Compound, Symmetry, Method, Remark, Total magnetic moment per formula unit [μB]
sodium nickel vanadium fluoride Na2NiVF7, "Imma, No. 74", PBE+U, -, 0.00
MoCo2B4, Immm, DFT (PBE), -, 0.00
magnesium hafnium bismuth nitride Mg29Hf6BiN4, "P3m1, No. 156", r2SCAN meta-GGA, -, 0.00
YCr(BO3)2, "R-3, No. 148", r²SCAN+rVV10, the magnetic order is undecided, 0.00
Hf2Zr2C3, P4/mmm, r2SCAN meta-GGA, -, 0.00
nickel rhenium oxide Ni2ReO6, "P42/mnm, No. 136", PBE+U, another spin order may be lower, 3.01
K3GdAs2S8, "C2/c, No. 15", r²SCAN+rVV10, -, 7.0
NaZr4Te2Se6, C2/m, r2SCAN meta-GGA, -, 0.00
D03 Fe3Ga, Fm-3m, r²SCAN+D3, -, 7.59
monoclinic ReO2, "P21/c, No. 14", r2SCAN meta-GGA, -, 0.00
SrCuO2Br, "Cmcm, No. 63", r²SCAN+rVV10, -, 0.00
intermetallic Sc3CoIn2, "P4/mmm, No. 123", BEEF-vdW, -, 0.42